First-principles data

According to r²SCAN+rVV10, P4/nmm BaZrN2(001) on F-43m BP(100) has a W_sep of 1.31 J m-2 and a minimum distance across the interface d_min of 1.37 angstrom.
At the r²SCAN+rVV10 level, the tetragonal MgF₂(101)/orthorhombic Gd₃GaO₆(110) interface shows a W_sep of 0.741 J m-2, a minimum distance across the interface d_min of 2.02 angstrom and an interfacial dipole energy of 0.781 eV.
According to r²SCAN+rVV10, Fdd2 PtF4(100) on F-43m AlP(110) has a W_sep of 3.21 J m-2, a minimum distance across the interface d_min of 1.62 angstrom and an interfacial dipole energy of 4.32 eV.
At the r²SCAN+rVV10 level, the cubic YN(100)/cubic Li₂AgSb(100) interface shows a W_sep of 1.14 J m-2, a minimum distance across the interface d_min of 1.98 angstrom and an interfacial dipole energy of -0.48 eV.
At the r²SCAN+rVV10 level, I4/mmm Hf3Te2(001) on P21/m V2O5(001) (remark: this method failed a lab check: work of separation) shows a W_sep of 0.62 J m-2.
According to r²SCAN+rVV10, the trigonal Se(101̄0)/tetragonal CuBS₂(103) interface has a W_sep of 0.513 J m-2, a minimum distance across the interface d_min of 2.34 angstrom and an interfacial dipole energy of -0.604 eV.
At the r²SCAN+rVV10 level, the cubic SrSe(100)/trigonal HfS₂(0001) interface shows a W_sep of 0.334 J m-2, a minimum distance across the interface d_min of 3.45 angstrom and an interfacial dipole energy of -0.515 eV.
At the r²SCAN+rVV10 level, the tetragonal Nb₃Si₂(100)/orthorhombic NiSb₂(010) interface shows a W_sep of 2.45 J m-2, a minimum distance across the interface d_min of 2.58 angstrom and a contact potential of -1.28 eV.
According to r²SCAN+rVV10, Pnma Cr3C2(001) on P63/mcm Hf5Ge3(10-10) has a W_sep of 4.36 J m-2, a minimum distance across the interface d_min of 2.34 angstrom and a contact potential of 1.07 eV.
At the r²SCAN+rVV10 level, the cubic Gd₂O₃(110)/trigonal Si₃N₄(101̄0) interface shows a W_sep of 2.61 J m-2, a minimum distance across the interface d_min of 1.61 angstrom and an interfacial dipole energy of -2.59 eV.
At the r²SCAN+rVV10 level, the cubic SrS(100)/orthorhombic MgB₄(001) interface shows a W_sep of 1.00 J m-2, a minimum distance across the interface d_min of 2.27 angstrom and an interfacial dipole energy of -1.91 eV.
According to r²SCAN+rVV10, the hexagonal NbSe₂(0001)/orthorhombic RuSb₂(110) interface (remark: this method failed a lab check: work of separation) has a W_sep of 0.605 J m-2.
At the r²SCAN+rVV10 level, the tetragonal Zr₃Te(101)/orthorhombic PtSi(101) interface shows a W_sep of 2.91 J m-2, a minimum distance across the interface d_min of 2.59 angstrom and a contact potential of -1.61 eV.
According to r²SCAN+rVV10, P63/mmc PtSb(10-10) on Pna21 CdP2(100) (remark: this method failed a lab check: work of separation) has a W_sep of 0.85 J m-2.
At the r²SCAN+rVV10 level, the cubic YbHg(110)/cubic ScPtSb(110) interface (remark: this method failed a lab check: work of separation) shows a W_sep of 1.91 J m-2.
According to r²SCAN+rVV10, the tetragonal SnO₂(110)/tetragonal BaS₃(100) interface, lattice match 2 has a W_sep of 1.45 J m-2, a minimum distance across the interface d_min of 2.51 angstrom and an interfacial dipole energy of 1.20 eV.